Calculated properties

r²SCAN+SOC run on LaPaN2Se (I4mm, #107) finished: spin splitting of the valence band = 0.00 meV, α (VB spin splitting) = 0.09 eV Å, spin splitting of the conduction band = 96 meV, conduction band spin splitting parameter αc = 0.40 eV Å
r2SCAN run on Ba2CaF6 (Immm, #71) finished: nearest-neighbour Ca–F distance = 2.38 Å, nearest-neighbour Ba–F distance = 2.63 Å
HSE06 run on Tl2Sc2Bi2S (I4/mmm, #139) (remark: doubtful: it includes the strain energy of another functional's geometry) finished: formation energy from the elements = -0.8 eV/atom
HSE06 run on KSr4Sb3O12 (Im-3m, #229) finished: calculated Eg^SOC = 4.19 eV